Simulation summary

With LDA, we obtain for chalcopyrite MgSnAs2 a total magnetization per formula unit of 0.00 Bohr magnetons.

Calculations on Gd2Au2GaBi (P-6m2) with PBE (remark: another spin order may be lower) yield a total magnetization per formula unit of 14.47 Bohr magnetons.

Calculations on Na6AgO2Cl (P4/mmm) with PBEsol yield a total magnetization per formula unit of 0.00 Bohr magnetons.

Calculations on NaSr23B8N24 (P4/mmm) with r2SCAN (remark: the magnetic order is undecided) yield a total magnetization per formula unit of 1.00 Bohr magnetons.

Calculations on Ba2RuAlO6 (Fm-3m) with v2-sregTM (remark: not the ground state) yield a total magnetization per formula unit of 3.00 Bohr magnetons.

Calculations on NaCuPaSe3 (Cmcm) with r2SCAN yield a total magnetization per formula unit of 0.00 Bohr magnetons.

Calculations on ZnNbF6 (Pnma) with r2SCAN+rVV10 (remark: the magnetic order is undecided) yield a total magnetization per formula unit of 0.00 Bohr magnetons.

With r2SCAN+rVV10, we obtain for SrCaSn (Pnma) a total magnetization per formula unit of 0.00 Bohr magnetons.

With r2SCAN+U, we obtain for Mn2FeOsO6 (R3) a total magnetization per formula unit of 2.0 Bohr magnetons.

Calculations on CsCuHfSe3 (Cmcm) with HSEsol yield a total magnetization per formula unit of 0.00 Bohr magnetons.

With r2SCAN+rVV10, we obtain for Magnéli phase V5O9 (P-1) a total magnetization per formula unit of 7.0 Bohr magnetons.

With HSE06, we obtain for Na3Sr2YW4Re2O24 (I-4) a total magnetization per formula unit of 0.00 Bohr magnetons.

Calculations on CaFe2Si2 (I4/mmm) with r2SCAN (remark: other calculations of this phase find no net moment) yield a total magnetization per formula unit of 4.07 Bohr magnetons.

Calculations on TlAl3Te5 (Cc) with r2SCAN yield a total magnetization per formula unit of 0.00 Bohr magnetons.

With r2SCAN+rVV10, we obtain for K2CaEuSb2 (P-4m2) a total magnetization per formula unit of 0.00 Bohr magnetons.

With r2SCAN+rVV10, we obtain for C10H12Cl4CoN2 (P-1) a total magnetization per formula unit of 3.00 Bohr magnetons.

Calculations on HfCoNiSi2 (I-4m2) with PBEsol yield a total magnetization per formula unit of 0.46 Bohr magnetons.

With r2SCAN, we obtain for Th2SbN2 (I4/mmm) a total magnetization per formula unit of 0.00 Bohr magnetons.

Calculations on Ba3Bi2FeO9 (P-3m1) with r2SCAN+U yield a total magnetization per formula unit of 0.00 Bohr magnetons.

Calculations on La2PdO4 (I41/acd) with HSE06 yield a total magnetization per formula unit of 0.00 Bohr magnetons.

Calculations on V5Fe6Al (Immm) with r2SCAN yield a total magnetization per formula unit of 4.90 Bohr magnetons.

With r2SCAN+rVV10, we obtain for CaIBr (P21/c) a total magnetization per formula unit of 0.00 Bohr magnetons.

With r2SCAN+rVV10, we obtain for TlPuI4 (C2/m) a total magnetization per formula unit of 0.00 Bohr magnetons.

Calculations on YAcFe2O6 (Cm) with r2SCAN+U yield a total magnetization per formula unit of 0.00 Bohr magnetons.

With r2SCAN, we obtain for PbTaSbO6 (P312) a total magnetization per formula unit of 0.00 Bohr magnetons.

With PBE, we obtain for LiBaGe2 (Pnma) a total magnetization per formula unit of 0.00 Bohr magnetons.

Calculations on chromium niobate (Cmmm) with r2SCAN (remark: other calculations of this phase find no net moment) yield a total magnetization per formula unit of 3.00 Bohr magnetons.

Calculations on Mn3Co20B6 (Fm-3m) with r2SCAN yield a total magnetization per formula unit of 37.96 Bohr magnetons.

With LDA, we obtain for α-sodium iridate a total magnetization per formula unit of 0.80 Bohr magnetons.

With r2SCAN+U, we obtain for LiCr(TeO3)2 (P3) a total magnetization per formula unit of 0.00 Bohr magnetons.

Calculations on V2Pd9In (P4/mmm) with r2SCAN yield a total magnetization per formula unit of 0.00 Bohr magnetons.

With rSCAN, we obtain for VRh (Pm-3m) a total magnetization per formula unit of 1.97 Bohr magnetons.